PBEsol+DMFT run on Ta4V3 (#191) finished: electronic heat capacity coefficient = 21.259 mJ/(mol K²)
r²SCAN, harmonic run on Sc3BiAs (#62) finished: ratio of the frequencies just above and just below the lowest phonon gap in r2SCAN (1 for a gapless spectrum) = 1.08, phonon zero-point energy computed with the r2SCAN functional = 29.4 meV/atom, r2SCAN phonon entropy Sph(298 K) = 173.0 J/(mol K)
DFT-r2SCAN run on ordered Mg0.25Zn0.75O (#31) finished: mean atomic volume Vat (T = 300 K) = 11.91 A^3/atom, mass density at 300 K = 4.96 g/cm³, B_static = 143 GPa, bulk modulus K at T = 0 K = 139 GPa, bulk modulus K at T = 300 K = 139 GPa, isobaric heat capacity at 300 K = 39.2 J/(mol K)
PBEsol+DMFT run on Mg3RhAg2, (101) thin film, thickness ≈ 9 Å, indices referred to the ordered cell finished: electronic heat capacity coefficient = 5.820 mJ/(mol K²)
DFT-r2SCAN run on BaZn2As2 (#164) finished: S_vib(50 K) = 25.5 J/(mol K), S_vib(100 K) = 76.0 J/(mol K), S_vib(200 K) = 149.5 J/(mol K), S_vib(298 K) = 197.0 J/(mol K), S_vib(600 K) = 282.5 J/(mol K), S_vib(1000 K) = 346.0 J/(mol K)
r²SCAN+rVV10 run on Cu3O2(AsF6) (C2/m) finished: hull distance = 166 meV/atom, crystal binding energy relative to isolated atoms = 3.77 eV/atom, density of states at the Fermi energy = 0.24 per eV per atom, Sommerfeld constant without mass enhancement = 6.7 mJ/(mol K²), D_calc = 4.17 g/cm³
DFT-r2SCAN run on MgWNi6 (#123) finished: hull distance = 6 meV/atom, crystal binding energy relative to isolated atoms = 4.79 eV/atom, density of states at the Fermi energy = 0.17 per eV per atom, Sommerfeld constant without mass enhancement = 3.20 mJ/(mol K²), D_calc = 10.01 g/cm³, formation energy per atom including spin-orbit coupling = -0.092 eV/atom
self-consistent phonons (a learned potential corrected by r²SCAN, on DFT's structure as the potential relaxed it when warm) run on Lu3Sc2Ge3 (#193), temperature: 300 finished: vibrational entropy at 300 K from SCPH with an r2SCAN-corrected machine-learning potential = 292.8 J/(mol K), temperature above which the structure is dynamically stable by SCPH with a machine-learning potential corrected to r2SCAN = 0.0 K, anharmonicity score at 300 K for classical nuclei from SCPH with an r²SCAN-corrected ML potential = 0.14
DFT-r2SCAN run on Ca5Rh2Bi (#140) finished: hull distance = 0.0 meV/atom, crystal binding energy relative to isolated atoms = 3.54 eV/atom, density of states at the Fermi energy = 0.45 per eV per atom, Sommerfeld constant without mass enhancement = 8.56 mJ/(mol K²), D_calc = 4.63 g/cm³, formation energy per atom including spin-orbit coupling = -0.585 eV/atom
DFT-r2SCAN run on Y6CuAl5 (#65) finished: hull distance = 48 meV/atom, crystal binding energy relative to isolated atoms = 4.28 eV/atom, density of states at the Fermi energy = 0.45 per eV per atom, Sommerfeld constant without mass enhancement = 12.7 mJ/(mol K²), D_calc = 4.38 g/cm³
r²SCAN, harmonic, at constant volume run on Mn3As (#63) finished: lattice specific heat at 298 K in the harmonic approximation (r2SCAN) = 94.4 J/(mol K)
DFT-r2SCAN run on Ti4Ru5Si (#123) finished: hull distance = 67 meV/atom, crystal binding energy relative to isolated atoms = 6.31 eV/atom, density of states at the Fermi energy = 0.15 per eV per atom, Sommerfeld constant without mass enhancement = 3.6 mJ/(mol K²), D_calc = 8.61 g/cm³
r²SCAN+rVV10 run on glassy (ZrO2)0.639(La2O3)0.183(HfO2)0.178 (remark: a learned potential made the glass) finished: lattice vibrational entropy at 300 K = 2.57 k_B per atom, ZPE = 62.2 meV/atom
DFT-r2SCAN run on Ag5SeF4 (I4/m) finished: hull distance = 17 meV/atom, crystal binding energy relative to isolated atoms = 3.01 eV/atom, density of states at the Fermi energy = 0.47 per eV per atom, Sommerfeld constant without mass enhancement = 11.2 mJ/(mol K²), D_calc = 7.31 g/cm³
DFT-r2SCAN run on Au-alloyed Pt2Al3 (Au site fraction 1/8 on the Pt sublattice) finished: volume change relative to the constituent elements = 2.04 %, formation enthalpy = -1.004 eV/atom, energy with respect to the most stable combination of other phases = -0.00013 eV/atom
DFT-PBEsol run on B1 BaTe finished: directionally averaged linear coefficient of thermal expansion (CTE) at 300 K = 14.64 ppm/°C, Grüneisen parameter at 300 K = 1.453, constant-pressure heat capacity at 300 K = 50.16 J/(mol K), entropy at 298.15 K = 99.98 J/(mol K); vs lab value: standard entropy = 99.6 J/(mol K) (298 K)
DFT-r2SCAN run on Ba2RhPtSn4 (Amm2) finished: hull distance = 3 meV/atom, crystal binding energy relative to isolated atoms = 4.29 eV/atom, density of states at the Fermi energy = 0.41 per eV per atom, Sommerfeld constant without mass enhancement = 7.76 mJ/(mol K²), D_calc = 8.00 g/cm³, formation energy per atom including spin-orbit coupling = -0.753 eV/atom
DFT-r2SCAN run on Mg2CoIn3 (#194) finished: hull distance = 198 meV/atom, crystal binding energy relative to isolated atoms = 2.46 eV/atom, density of states at the Fermi energy = 0.40 per eV per atom, Sommerfeld constant without mass enhancement = 5.64 mJ/(mol K²), D_calc = 6.01 g/cm³
PBEsol+DMFT run on Co3InAl2 (P4/mmm) finished: electronic heat capacity coefficient = 11.196 mJ/(mol K²)
DFT-r2SCAN run on LaNi2Al (#194) finished: hull distance = 6 meV/atom, crystal binding energy relative to isolated atoms = 4.70 eV/atom, density of states at the Fermi energy = 0.71 per eV per atom, Sommerfeld constant without mass enhancement = 6.68 mJ/(mol K²), D_calc = 6.36 g/cm³
DFT-r2SCAN run on Ti2WAl (Fm-3m) finished: hull distance = 21 meV/atom, crystal binding energy relative to isolated atoms = 5.50 eV/atom, density of states at the Fermi energy = 0.73 per eV per atom, Sommerfeld constant without mass enhancement = 6.88 mJ/(mol K²), D_calc = 8.00 g/cm³, formation energy per atom including spin-orbit coupling = -0.264 eV/atom
DFT-r2SCAN run on Cu2AuIn4 (R-3m) finished: hull distance = 48 meV/atom, crystal binding energy relative to isolated atoms = 3.09 eV/atom, density of states at the Fermi energy = 0.33 per eV per atom, Sommerfeld constant without mass enhancement = 5.53 mJ/(mol K²), D_calc = 9.03 g/cm³, formation energy per atom including spin-orbit coupling = -0.126 eV/atom
DFT-r2SCAN run on PaRuPt2 (#123) finished: hull distance = 0.0 meV/atom, crystal binding energy relative to isolated atoms = 6.94 eV/atom, density of states at the Fermi energy = 0.82 per eV per atom, Sommerfeld constant without mass enhancement = 7.76 mJ/(mol K²), D_calc = 17.49 g/cm³, formation energy per atom including spin-orbit coupling = -0.945 eV/atom
DFT-r2SCAN run on PdAu (#51) finished: lowest zone-center optical phonon frequency (negative if imaginary) = 45.74 1/cm, directionally averaged linear coefficient of thermal expansion (CTE) at 300 K = 13.28 ppm/°C, Grüneisen parameter at 300 K = 2.658, constant-pressure heat capacity at 300 K = 50.94 J/(mol K), entropy at 298.15 K = 84.72 J/(mol K)
r²SCAN, harmonic run on ordered Sc1.5Al0.5N (#194), element: Al finished: ratio of the frequencies just above and just below the lowest phonon gap in r2SCAN (1 for a gapless spectrum) = 1.06, phonon zero-point energy computed with the r2SCAN functional = 60.1 meV/atom, r2SCAN phonon entropy Sph(298 K) = 57.3 J/(mol K), Al phonon band center from r2SCAN = 182 1/cm, Al-sublattice mean force constant at the r2SCAN level = 62 N/m, 1D u_rms(Al) at 0 K (r2SCAN) = 0.0637 Å
r²SCAN+rVV10 run on FrAg4Cl7 (#71) finished: hull distance = 11 meV/atom, density of states at the Fermi energy = 0.55 per eV per atom, Sommerfeld constant without mass enhancement = 15.7 mJ/(mol K²), D_calc = 5.05 g/cm³, formation energy per atom including spin-orbit coupling = -0.949 eV/atom
DFT-r2SCAN run on Sc2Rh3Au3 (#47) finished: hull distance = 0.0 meV/atom, crystal binding energy relative to isolated atoms = 5.04 eV/atom, density of states at the Fermi energy = 0.84 per eV per atom, Sommerfeld constant without mass enhancement = 15.84 mJ/(mol K²), D_calc = 12.76 g/cm³, formation energy per atom including spin-orbit coupling = -0.725 eV/atom
DFT-PBEsol run on MgAs2 (I4122) finished: lowest zone-center optical phonon frequency (negative if imaginary) = 73.13 1/cm, directionally averaged linear coefficient of thermal expansion (CTE) at 300 K = 4.673 ppm/°C, Grüneisen parameter at 300 K = 0.345, constant-pressure heat capacity at 300 K = 69.87 J/(mol K), entropy at 298.15 K = 103.17 J/(mol K)
PBEsol+DMFT run on delta′-NbN (P63/mmc) finished: electronic heat capacity coefficient = 1.058 mJ/(mol K²); vs lab value: NbN (phase not stated): Sommerfeld coefficient = 2.6 mJ/(mol K²) (low-temperature specific heat)
PET-OMAD-S (machine-learned potential) run on Mg3Ca (#225) finished: lowest zone-center optical phonon frequency (negative if imaginary) = 168.7 1/cm, directionally averaged linear coefficient of thermal expansion (CTE) at 300 K = 26.71 ppm/°C, Grüneisen parameter at 300 K = 1.556, constant-pressure heat capacity at 300 K = 98.16 J/(mol K), entropy at 298.15 K = 137.16 J/(mol K)
DFT-r2SCAN run on Cu3NbO4 (#121) finished: hull distance = 206 meV/atom, crystal binding energy relative to isolated atoms = 5.03 eV/atom, density of states at the Fermi energy = 0.04 per eV per atom, Sommerfeld constant without mass enhancement = 0.72 mJ/(mol K²), D_calc = 5.84 g/cm³
PBEsol+DMFT run on CoCu3Al (I4mm), (110) surface, 3.8 Å film finished: electronic heat capacity coefficient = 119.55 mJ/(mol K²)